DFT (r2SCAN) gives Ta3GeC in Cmcm a cell volume V of 290.6 Å³ and a number of formula units Z of 4.